Computed values

Task: estimate the DFT (PBEsol) result for Ge4Te3S [#160].
Answer: unit cell volume (hexagonal axes) 604.8 Å³ and number of atoms in the cell 24

Task: estimate the MACE-MPA-0 (machine-learned potential) result for Au3Al3Se5S [Cm].
Answer: unit-cell volume (24 atoms) 548.1 Å³

Task: estimate the DFT (PBE) result for PrV4P12 [Immm].
Answer: cell volume V 568.5 Å³, number of atoms in the cell 34 and volume per atom 16.72 Å³

Q: What does r2SCAN meta-GGA give for NaRuF5 [#15]?
A: The unit-cell volume (Z = 4) is 410.8 Å³.

Q: What does DFT (PBEsol) give for Pb4ZnS2Se3 [R-3m]?
A: The volume of the conventional unit cell (hexagonal axes, 30 atoms) is 753.5 Å³.

Task: estimate the r2SCAN meta-GGA result for CaEu2SbO6 [#14].
Answer: unit-cell volume (20 atoms) 273.8 Å³

Q: What does PET-OMat-S (machine-learned potential) give for ferroelectric LiNbO3 [#161]?
A: The unit cell volume (hexagonal axes) is 331.7 Å³, the number of formula units Z is 6 and the volume per atom is 11.06 Å³.

Q: What does DFT (PBEsol) give for IrGe [#62]?
A: The unit cell volume is 123.4 Å³, the number of atoms in the cell is 8 and the volume per atom is 15.43 Å³.